DFT results

r2SCAN gives ordered Sr2Ge0.5Si0.5 in #166 a K/μ of 1.56, a longitudinal sound velocity vL of 4.10 km/s, a transverse sound velocity of 2.41 km/s, a mean sound speed of 2.67 km/s, a Debye temperature TD of 238 K and a κ_min of 0.45 W m⁻¹ K⁻¹.
r²SCAN+rVV10 predicts that Ba2CaLaS4 in #10 (remark: metallic, and in good metals electrons carry most of the heat) has a K/μ of 1.74, a longitudinal sound velocity vL of 4.92 km/s, a transverse sound velocity of 2.81 km/s, a mean sound speed of 3.12 km/s, a Debye temperature TD of 306 K and a κ_min of 0.64 W m⁻¹ K⁻¹.
r2SCAN predicts that LaY3Mg2 in #123 (remark: metallic, and in good metals electrons carry most of the heat) has a K/μ of 1.69, a longitudinal sound velocity vL of 3.99 km/s, a transverse sound velocity of 2.29 km/s, a mean sound speed of 2.55 km/s, a Debye temperature TD of 243 K and a κ_min of 0.49 W m⁻¹ K⁻¹.
r2SCAN predicts that CaY2GaO in #123 (remark: metallic, and in good metals electrons carry most of the heat) has a K/μ of 1.39, a longitudinal sound velocity vL of 5.69 km/s, a transverse sound velocity of 3.45 km/s, a mean sound speed of 3.81 km/s, a Debye temperature TD of 413 K and a κ_min of 0.93 W m⁻¹ K⁻¹.
r²SCAN+U gives monoclinic Li2MnO3 a K/μ of 1.39, a longitudinal sound velocity vL of 7.96 km/s, a transverse sound velocity of 4.82 km/s, a mean sound speed of 5.33 km/s, a Debye temperature TD of 786 K and a κ_min of 2.4 W m⁻¹ K⁻¹.
r²SCAN+rVV10 predicts that GaSiTe3 in #162 has a K/μ of 1.82, a longitudinal sound velocity vL of 3.07 km/s, a transverse sound velocity of 1.73 km/s, a mean sound speed of 1.92 km/s, a Debye temperature TD of 186 K and a κ_min of 0.38 W m⁻¹ K⁻¹.
r2SCAN gives CuHf2F11 in #15 a K/μ of 1.39, a longitudinal sound velocity vL of 4.69 km/s, a transverse sound velocity of 2.84 km/s, a mean sound speed of 3.14 km/s, a Debye temperature TD of 398 K and a κ_min of 1.0 W m⁻¹ K⁻¹.
r²SCAN+rVV10 predicts that BaAu2SnTe4 in #23 has a K/μ of 2.53, a longitudinal sound velocity vL of 2.39 km/s, a transverse sound velocity of 1.22 km/s, a mean sound speed of 1.36 km/s, a Debye temperature TD of 125 K and a κ_min of 0.25 W m⁻¹ K⁻¹.